First-principles data

formula & space group & case & functional & remark & result & experimental value \\
\hline
CdI2-type SiS2 & P-3m1, No. 164 & -0.5% uniaxial strain along [11-20] & BEEF-vdW & - & strain energy 0.305 meV atom⁻¹; uniaxial tensile stress (negative in compression) -0.901 GPa & - \\
trigonal mercury telluride (HgTe) & P3221, No. 154 & - & GW (G₀W₀@r2SCAN) & - & theoretical E_gap 0.97 eV & HgTe (zincblende, F-43m): band gap 0.0 eV (298 K, zero-gap, direct) \\
Sr4GeTe5 & I4 & - & r2SCAN+rVV10 & without LO-TO splitting & maximum zone-center phonon frequency (no LO-TO splitting) 157 1/cm & - \\
AlB4N4P & R3m & - & PET-OMat-S (machine-learned potential) & - & G_VRH 165.3 GPa; Hill Young's modulus EH 405.1 GPa; elastic stiffness constant C11 440.8 GPa; elastic stiffness constant C12 134.7 GPa; elastic stiffness constant C13 109.1 GPa; elastic stiffness constant C33 649.7 GPa & - \\